{"formula": "TlIn₂NpCl₆", "sg": "C2/m", "xc": "r2SCAN+rVV10", "E above hull [meV atom⁻¹]": 94, "E_coh [eV atom⁻¹]": 3.62, "theoretical density [g/cc]": 4.44, "SOC-corrected formation energy [eV atom⁻¹]": -1.528}
{"formula": "LiBa₂N", "sg": "P4₂/nmc", "xc": "r2SCAN+rVV10", "E above hull [meV atom⁻¹]": 37, "E_coh [eV atom⁻¹]": 3.16, "theoretical density [g/cc]": 3.79}
{"formula": "TlYIn₂O₆", "sg": "R3", "xc": "DFT (r2SCAN)", "E above hull [meV atom⁻¹]": 41, "E_coh [eV atom⁻¹]": 4.85, "theoretical density [g/cc]": 7.59, "SOC-corrected formation energy [eV atom⁻¹]": -2.037}
{"formula": "magnesium fluoride (MgF₂)", "sg": "Pa-3", "expt.": "MgF2 (P42/mnm): cohesive energy 4.91 eV per atom (heats of formation), density 3.18 g/cm³ (Irtran 1)", "xc": "DFT (r2SCAN)", "E above hull [meV atom⁻¹]": 57, "E_coh [eV atom⁻¹]": 4.93, "theoretical density [g/cc]": 3.44}
{"formula": "Cu₂Al₂Te₃S", "sg": "C2", "xc": "r2SCAN+rVV10", "E above hull [meV atom⁻¹]": 33, "E_coh [eV atom⁻¹]": 3.80, "theoretical density [g/cc]": 5.04, "SOC-corrected formation energy [eV atom⁻¹]": -0.500}
{"formula": "C₂H₄Cl₂Pt", "sg": "P-1", "xc": "r2SCAN+rVV10", "E above hull [meV atom⁻¹]": 76, "E_coh [eV atom⁻¹]": 4.00, "theoretical density [g/cc]": 4.07, "SOC-corrected formation energy [eV atom⁻¹]": -0.271}
{"formula": "diantimony tetroxide (SbO₂)", "sg": "Pnna", "expt.": "Sb2O4 (cervantite, Pna21): density 6.5 g/cm³; Sb2O4 (phase not stated): cohesive energy 4.1853 eV per atom (0 K), formation enthalpy -907.5 kJ/mol (298 K)", "xc": "DFT (r2SCAN)", "E above hull [meV atom⁻¹]": 5, "E_coh [eV atom⁻¹]": 4.24, "theoretical density [g/cc]": 6.46, "SOC-corrected formation energy [eV atom⁻¹]": -1.479}
{"formula": "Cu₂Mn₃Ti(PO₄)₆", "sg": "P1", "xc": "r2SCAN+U", "E above hull [meV atom⁻¹]": 48, "theoretical density [g/cc]": 3.53}
{"formula": "As₂Te₃O₁₁", "sg": "P-1", "xc": "r2SCAN+rVV10", "E above hull [meV atom⁻¹]": 0.0, "E_coh [eV atom⁻¹]": 4.01, "theoretical density [g/cc]": 5.07, "SOC-corrected formation energy [eV atom⁻¹]": -1.189}
{"formula": "NdH₂I", "sg": "R-3m", "xc": "r2SCAN+rVV10", "remark": "4f levels left out", "E above hull [meV atom⁻¹]": 0.0, "theoretical density [g/cc]": 5.83, "SOC-corrected formation energy [eV atom⁻¹]": -1.063}
{"formula": "Ag₃Cl₃F₂", "sg": "Cm", "xc": "DFT (r2SCAN)", "E above hull [meV atom⁻¹]": 53, "E_coh [eV atom⁻¹]": 2.61, "theoretical density [g/cc]": 4.29}
{"formula": "Cs3TeO4F", "sg": "P-43m", "xc": "r2SCAN+rVV10", "E above hull [meV atom⁻¹]": 23, "E_coh [eV atom⁻¹]": 3.76, "theoretical density [g/cc]": 4.42, "SOC-corrected formation energy [eV atom⁻¹]": -1.851}